compound  symmetry  system  method  remark  E_surf [J m⁻²]
(10-11) palmierite-type Sr3V2O8 surface  -  -  DFT-r2SCAN  -  0.7
(010) C4H6MnO6 surface  P212121, No. 19  top layer H, then HO, O, H (out of C2H), a half-occupied layer of H, 2 C (out of C2H) and O  r²SCAN+U+rVV10  -  0.4
(100) LiCuSnTe2 surface  Pnma, No. 62  -  r²SCAN+rVV10  -  0.3
(021) CuSn2Sb3 surface  Cc, No. 9  -  DFT-r2SCAN  -  0.6
(110) LiCo2Ge surface  Fm-3m, No. 225  top layer LiCo2Ge, then LiCo2Ge  DFT-r2SCAN  -  1.6
(0001) Ca2RuZn6 surface  P-3m1, No. 164  11.6-Å-thick slab  HISS  doubtful: it includes the strain energy of another functional's geometry  0.7
(110) Co2FeSi surface  Fm-3m, No. 225  top layer Co2FeSi, then Co2FeSi  DFT-r2SCAN  -  2.3
(011) γ-Y2Si2O7 surface  -  -  DFT-r2SCAN  -  1.3
(110) CrMnRuAs surface  F-43m, No. 216  8.3-Å-thick slab  DFT-PBEsol  doubtful  2.2
Nb3B2  P4/mbm  (101) surface  DFT-r2SCAN  -  3.3
(113) Pd7Se2 surface  P21/c, No. 14  -  DFT-r2SCAN  -  1.0
Sc2GeO5  C2/c  (310) surface  DFT-r2SCAN  -  1.1
CrPd2Au6  C2/m  (001) surface, 12.1 Å film  MACE-MPA-0 (machine-learned potential)  not the ground state  1.0
(010) Y2Ni2Ga7Ge surface  Amm2, No. 38  spin polarization neglected  DFT-r2SCAN  -  1.1
LuScO3  P63/mmc  (11-20) surface, 3.5 Å film  DFT-r2SCAN  -  1.2
TmTaO4  P2/c  (010) surface, ending in 2 O over Tm  DFT-r2SCAN  -  0.8
chalcopyrite ZnGeP2  I-42d  (213) surface  DFT-r2SCAN  -  1.0
(001) Sc5GeTe5 surface  C2/m, No. 12  -  r²SCAN+rVV10  -  0.7
(110) CaSiN2 surface  I-42d, No. 122  -  DFT-r2SCAN  -  1.6
(40-41) Mn4Co3 surface  R-3, No. 148  -  DFT-r2SCAN  -  2.4
(112) Mn5BeB2 surface  I4/mcm, No. 140  -  DFT-r2SCAN  -  2.6
BaPd2Si2  Cmcm  (001) surface, ending in half a plane of Ba over Si  DFT-r2SCAN  -  0.8
(001) ZnInAsSe surface  I212121, No. 24  -  DFT-r2SCAN  -  0.6
(10-10) TaWCo4 surface  P63mc, No. 186  4.0-Å-thick slab  DFT-r2SCAN  -  2.7
ThC  C2/m  (110) surface  DFT-r2SCAN  -  1.1
Sr3Cu2In4  C2/m  (110) surface, 17.2 Å film  vdW-DF3-opt2  doubtful: it includes the strain energy of another functional's geometry  0.7
(131) HfZr5N6 surface  C2/m, No. 12  -  DFT-r2SCAN  -  1.6
(111) TiNi2Rh surface  P4/mmm, No. 123  -  DFT-r2SCAN  -  2.4
(0001) MnPSe3 surface  R-3, No. 148  top layer 3 Se, then P  r²SCAN+rVV10  -  0.1
K2CuAs  Cmcm  (100) surface  DFT-r2SCAN  -  0.3
SrCaP2  P-62m  (11-21) surface  r²SCAN+rVV10  may be polar  1.0
(11-1) Li5Cd2In2Bi5 surface  C2/m, No. 12  -  r²SCAN+rVV10  -  0.4